DFT results

intermetallic MgTiAu$_2$ (space group Fm$\bar{3}$m) by r2SCAN → Fermi-level DOS projected onto Ti 3d orbitals (per eV per Ti atom) 1.73, Fermi-level DOS projected onto Au 5d orbitals (per eV per Au atom) 0.12